Calculated properties

Compound	Symmetry	Theory	Result
Be2SnGeP4	P2221	r²SCAN+rVV10	cell volume V (16 atoms) 296.6 Å³
Sn2Te3S	Fmm2, No. 42	rVV10	cell volume V 1672 Å³; number of formula units Z 8; volume per atom 34.84 Å³
molybdenum titanium niobium nitride (MoTi2NbN4)	P2/m, No. 10	PET-MAD-S 1.6 (machine-learned potential)	unit cell volume 79.30 Å³; number of atoms in the cell 8
intermetallic NbIrAgAl	F-43m, No. 216	DFT-HSE06	unit cell volume 252.6 Å³; number of atoms in the cell 16